formula  space group  theory  remark  result
GeTe3  P4/mmm  SG4  -  cell volume V 113.4 Å³; number of formula units Z 1
CuAu-ordered GaAlN2  P-4m2  CHGNet 0.3.0 (machine-learned potential)  -  cell volume V 44.67 Å³; number of formula units Z 1; volume per atom 11.17 Å³
Cs2PbCl3I3  R3m  DFT-PBE  -  cell volume V (hexagonal axes, 27 atoms) 1179 Å³
YMg3AsP2  Pnma  r2SCAN+rVV10  -  cell volume V (Z = 4) 636.4 Å³
Cr2SnGe3  Amm2  PET-OMat-S (machine-learned potential)  -  cell volume V 184.0 Å³; number of atoms in the cell 12
Cs2NaFeF6  Fm-3m  DFT-r2SCAN  doubtful: the cell isn't fully relaxed  cell volume V (40 atoms) 636.5 Å³
Rb2LaBiS4  P2/m  PET-OMAD-S (machine-learned potential)  -  cell volume V (Z = 1) 230.9 Å³
Zr2CSb  P63/mmc  DFT-r2SCAN  -  cell volume V (Z = 2) 144.2 Å³; volume per atom 18.03 Å³
AlInN2  R-3m  DFT-PBE  -  cell volume V (hexagonal axes, 12 atoms) 128.6 Å³; volume per atom 10.72 Å³
RhCu  P-6m2  DFT-r2SCAN  -  cell volume V 25.88 Å³; number of atoms in the cell 2; volume per atom 12.94 Å³
sulvanite-type copper niobium selenide  -  DFT-PBEsol  -  cell volume V 175.1 Å³; number of atoms in the cell 8
Ba5Ag  P4/mmm  DFT-r2SCAN  -  cell volume V (Z = 1) 328.1 Å³
La3FeO  Pm-3m  DFT-r2SCAN  -  cell volume V 126.4 Å³; number of formula units Z 1
LaMg2ZnP3  P63/mmc  DFT-HSE06  -  cell volume V (14 atoms) 318.2 Å³
InSe (indium monoselenide)  C2/m  HSE06+D3  -  cell volume V 226.0 Å³; number of formula units Z 4
CdTaS2  P63/mmc  r2SCAN+rVV10  -  cell volume V (Z = 2) 161.6 Å³
Hf3Co2Cu  Cmmm  DFT-r2SCAN  -  cell volume V 194.4 Å³; number of atoms in the cell 12
TiW2N3  P-6m2  MACE-MPA-0 (machine-learned potential)  -  cell volume V (Z = 1) 59.15 Å³
YGaSe2  R-3m  PET-OMat-S (machine-learned potential)  -  cell volume V (hexagonal axes, 12 atoms) 322.6 Å³
LuTaC  P3m1  r2SCAN+rVV10  -  cell volume V 48.33 Å³; number of atoms in the cell 3; volume per atom 16.11 Å³
LiMg2InTe4  Pmn21  r2SCAN+rVV10  -  cell volume V 530.2 Å³; number of formula units Z 2
Mg2Cd2SeTe3  Amm2  DFT-r2SCAN  -  cell volume V (16 atoms) 521.9 Å³; volume per atom 32.62 Å³
BaAl2TiO6  P1  r2SCAN+U  -  cell volume V (10 atoms) 141.8 Å³
Mn2Os(CN)6 (manganese hexacyanoosmate(II))  P-31m  DFT-r2SCAN  -  cell volume V 212.7 Å³; number of atoms in the cell 15
Na2ZnSiS4  Pc  r2SCAN+rVV10  -  cell volume V 343.2 Å³; number of formula units Z 2; volume per atom 21.45 Å³
TaNi4  I4/m  DFT-r2SCAN  -  cell volume V 117.3 Å³; number of atoms in the cell 10
Y2HfPt3  Immm  DFT-r2SCAN  -  cell volume V 248.4 Å³; number of formula units Z 2
HfCoGe  Pnma  DFT-PBE  -  cell volume V 183.2 Å³; number of atoms in the cell 12; volume per atom 15.27 Å³
La3In2Al  P-3m1  DFT-PBEsol  -  cell volume V (6 atoms) 171.6 Å³
Hf3Rh3SiGe2  P-6  MACE-MPA-0 (machine-learned potential)  -  cell volume V (9 atoms) 148.1 Å³; volume per atom 16.45 Å³
Cu2AuTaTe4  P-42m  r2SCAN+rVV10  -  cell volume V (Z = 1) 215.9 Å³
Pb2CuS3  Immm  DFT-r2SCAN  -  cell volume V 276.8 Å³; number of formula units Z 2